Calculated properties

CsNa2Sn3Sb3 in P3m1, temperature: 600, bands: hse06, carriers: electrons, doping: 19; AMSET without the carriers' screening of phonons (r2SCAN's bands fitted to HSE06's, with spin-orbit coupling); AMSET-predicted Seebeck coefficient α at 600 K for 10¹⁹ cm⁻³ electron doping: -316 uV/K; AMSET power factor at 600 K and optimal electron doping: 36.6 μW/(cm K²); AMSET-calculated best-axis power factor (PF) at 600 K, maximized over electron concentration: 46.6 μW/(cm K²); AMSET n-type PF_best/PF_worst at 600 K and the optimal doping for the best axis: 2.9; zT_max (n-type, 600 K, assumed κ_lat): 1.20
RbSnSb in P63mc, temperature: 600, bands: hse06, carriers: electrons, doping: 19; AMSET without the carriers' screening of phonons (r2SCAN's bands fitted to HSE06's, with spin-orbit coupling); AMSET-predicted Seebeck coefficient α at 600 K for 10¹⁹ cm⁻³ electron doping: -191 uV/K
Cu2MgGeTe4 in I-42m, temperature: 600, bands: hse06, carriers: electrons, doping: 19; AMSET without the carriers' screening of phonons (r2SCAN's bands fitted to HSE06's, with spin-orbit coupling); AMSET-predicted Seebeck coefficient α at 600 K for 10¹⁹ cm⁻³ electron doping: -309 uV/K